MS-PBEl run on Be2Hg2STe3 (space group Pmm2) finished: formation energy = -0.28 eV per atom
DFT-r2SCAN run on NaCuTiSe3 (space group P21/m) finished: distance to the next valence band = 0.20 eV
DFT-HSE06 run on Hf4Mo (space group R-3m) finished: volume = 20.8 Å³ per atom
DFT-r2SCAN run on Pt4Cu7Au (space group P-3m1) finished: volume = 13.5 Å³ per atom
DFT-r2SCAN run on FePd6Al (space group Cmmm) finished: shear modulus = 57.2 GPa, Young's modulus = 155 GPa, Poisson ratio = 0.35, density = 10.3 g/cm³, hydrostatic bulk modulus = 175 GPa, universal anisotropy index = 1.1
DFT-r2SCAN run on RhPtCu2 (space group C2/m) finished: field gradient Vzz (Rh) = -5.09 ×10²¹ V/m², field gradient's asymmetry (Rh) = 0.93, field gradient Vzz (Cu) = -1.35 ×10²¹ V/m², field gradient's asymmetry (Cu) = 0.25, quadrupole coupling size (Cu) = 7.17 MHz, highest NQR line (Cu) = 3.62 MHz
DFT-r2SCAN run on Y4Ni13C4 (space group Cmmm) finished: net magnetic moment = 0.00 μB per atom
DFT-r2SCAN run on NbCoRu (space group P63/mmc) finished: absorption of a small sphere in water (400 to 700 nm) = 7.2 μm²/μm³, absorption of a small sphere in water (700 to 1350 nm) = 2.9 μm²/μm³
r2SCAN+U run on FeClF (space group P42/mmc) finished: largest spin moment within a sphere = 3.34 μB, best other order less best altermagnet = -19 meV per magnetic atom
HSE06 + spin-orbit coupling run on KMgP3O9 (space group P-6c2), electrons finished: Seebeck coefficient at 900 K (doping 1e+18 per cm³) = -553 μV/K, Seebeck coefficient at 900 K (doping 1e+19 per cm³) = -356 μV/K, Seebeck coefficient at 900 K (doping 1e+20 per cm³) = -173 μV/K
r2SCAN+rVV10 run on Sb2TeSe2 (space group R-3m), (01-18) surface, ending in Se over Sb finished: filled surface states above valence top = 0.10 eV, tensile surface stress averaged over directions = 0.2 N/m
DFT-r2SCAN run on Zr3Rh2Sn3 (space group P-62m) finished: reflectance (450 nm) = 54 %, reflectance (550 nm) = 52 %, reflectance (633 nm) = 52 %, reflectance (650 nm) = 52 %
DFT-r2SCAN run on MnFe4Ga (space group P-1) finished: bulk modulus = 135 GPa
r2SCAN+U run on Ca2MnO4(100) (space group I4/mmm), outermost layer Ca2MnO4, subsurface Ca2MnO4 finished: moment within spheres of topmost atoms (Mn) = 2.42 μB
DFT-PBEsol run on CsHg2GaSe4 (space group I222) finished: lowest optical phonon at the zone centre (negative if imaginary) = 19.17 cm⁻¹
DFT-r2SCAN run on Hf6MnIn2 (space group P-62m) finished: computed band gap = 0.00 eV
r2SCAN+rVV10 run on SrCd2As2 (space group P-3m1) finished: bulk modulus = 55 GPa
DFT-r2SCAN run on LaY2Sn (space group Cmcm) finished: formation energy = -0.53 eV per atom
DFT-r2SCAN run on WIr2Zn2 (space group Cmmm) finished: resistivity times mean free path along worst axis = 15.7 ×10⁻¹⁶ Ω m²
r2SCAN+rVV10 run on Tl3Nd2AcTe6 (space group C2/m) (remark: 4f levels left out) finished: energy above hull = 12 meV/atom, density = 7.06 g/cm³, formation energy with spin-orbit coupling = -1.234 eV/atom
DFT-r2SCAN run on Nd2MoO4(SeO3)2 (space group P-1), calculated at 300 K finished: lattice thermal conductivity (a) = 2.8 W/(m K), lattice thermal conductivity (b) = 3.0 W/(m K), lattice thermal conductivity (c) = 2.2 W/(m K)
DFT-HSE06 run on SrFe2(SeO3)4 (space group P2/m) finished: computed least direct gap = 3.50 eV
DFT-r2SCAN run on Rb2Se5 (space group P212121) finished: r2SCAN gap without the coupling = 1.10 eV
DFT-r2SCAN run on IrSi3P2 (space group P1) finished: highest polar longitudinal frequency = 555 cm-1
r2SCAN with HSE06 band edges run on cubic Mg3P2, V_Mg center, at the allowed chemical potentials that minimize its formation energy (remark: further charges may be stable) finished: formation energy with Fermi level at valence band top (charge -2) = 4.70 eV
r2SCAN+DMFT at 600 K with U = 4 eV and a fixed double counting, paramagnetic run on L10 NiCu (space group P4/mmm), u: 4.0, double counting: fixed, bands: r2scan, kelvin: 600 finished: paramagnet's gap by DMFT = 0.0 eV, mass enhancement by DMFT = 1.21, electronic heat capacity coefficient γ by DMFT, per formula unit = 4.0 mJ/(mol K²), paramagnet's largest lasting local moment along one axis by DMFT = 0.13 μB, largest instantaneous local moment along one axis by DMFT = 0.95 μB
DFT-r2SCAN run on Ca2PtH4 (space group I4/mmm) finished: hole mass (harmonic mean over directions) = 0.336 m_e
DFT-r2SCAN run on MgRhPt (space group Imma) finished: permittivity at 633 nm (ε1) = -13, permittivity at 633 nm (ε2) = 21
r2SCAN+rVV10 run on Nd4S3Br6 (space group C2/c), calculated at 300 K finished: lattice thermal conductivity = 0.62 W/(m K), isotopically pure lattice thermal conductivity = 0.62 W/(m K), lattice thermal conductivity in 100 nm grains = 0.59 W/(m K), lattice thermal diffusivity = 0.43 mm²/s, isochoric heat capacity = 1.43 MJ/(m³ K), heat capacity weighted anharmonic linewidth percent of frequency = 4.6
r2SCAN + spin-orbit coupling run on Sr2Ca3Sb4 (space group P21/c) (remark: The undoped crystal's own electrons and holes change the coefficient by 10 μV/K or more up to 10¹⁸ per cm³ at 300 K, up to 10²⁰ at 600 K and up to 10²⁰ at 900 K, and the second set's often at heavier doping and lower temperature too. Those values, of which some even have their sign reversed, hang on the gap, and on giving electrons and holes the same relaxation time. r2SCAN usually makes a gap too narrow. HSE06 gives these bands a gap of 0.52 eV) finished: undoped Seebeck coefficient (best conducting, 300 K) = 88 μV/K, undoped Seebeck coefficient (best conducting, 600 K) = 30 μV/K, undoped Seebeck coefficient (best conducting, 900 K) = -3 μV/K, undoped Seebeck coefficient (second, 300 K) = -451 μV/K, undoped Seebeck coefficient (second, 600 K) = -349 μV/K, undoped Seebeck coefficient (second, 900 K) = -292 μV/K
DFT-r2SCAN run on Ba4In2O (space group I41/amd) finished: shear modulus = 17.7 GPa, Young's modulus = 44.8 GPa, Poisson ratio = 0.27, density = 5.64 g/cm³, hydrostatic bulk modulus = 32.2 GPa, universal anisotropy index = 0.14
r2SCAN+U run on BiCr3(BO3)4 (space group R32) finished: computed least direct gap = 3.18 eV, computed band gap with spin-orbit coupling = 2.63 eV